Simulation summary

We ran PBEsol on HSE06 bands + SOC on ScAl₃N₄ (space group No. 6) and found that its electron mobility averaged over all directions at 300 K is 404.6 cm2/V·s.

When KGeAs (space group No. 186) is calculated with PBEsol on HSE06 bands + SOC, the electron mobility averaged over all directions at 300 K is 1770 cm2/V·s, the basal-plane electron mobility at 300 K is 2106 cm2/V·s, the electron mobility parallel to c at 300 K is 1099 cm2/V·s, the μp at 300 K (isotropic average) is 134.0 cm2/V·s, the μh in the basal plane at 300 K is 54.27 cm2/V·s and the hole mobility along the c axis at 300 K is 293.5 cm2/V·s.

When InAl3N4 (space group Amm2) (-2.4% uniaxial strain along [100]) is calculated with PBEsol on HSE06 bands + SOC, the electron mobility averaged over all directions at 300 K is 975.3 cm2/V·s, the electron mobility parallel to the applied stress at 300 K is 827.1 cm2/V·s, the mean transverse electron mobility (⊥ to the loading axis, 300 K) is 1049 cm2/V·s, the μp at 300 K (isotropic average) is 73.83 cm2/V·s, the hole mobility parallel to the applied stress at 300 K is 170.0 cm2/V·s and the 300 K mobility of holes averaged over directions perpendicular to the stress is 25.73 cm2/V·s.

When Ca₂SSe (space group No. 166) is calculated with PBEsol on HSE06 bands + SOC, the electron mobility averaged over all directions at 300 K is 70.72 cm2/V·s, the basal-plane electron mobility at 300 K is 70.70 cm2/V·s, the electron mobility parallel to c at 300 K is 70.77 cm2/V·s, the electron mobility parallel to the applied stress at 300 K is 70.77 cm2/V·s, the mean transverse electron mobility (⊥ to the loading axis, 300 K) is 70.70 cm2/V·s and the μp at 300 K (isotropic average) is 37.50 cm2/V·s.